Computed values

crystal; space group; functional; electron mass (along b) [m_e]; electron mass (at 22° from a) [m_e]; electron mass (at 4° from [101]) [m_e]
RbKNaBr3; P21/m; r2SCAN+rVV10; 0.38; 0.39; 0.40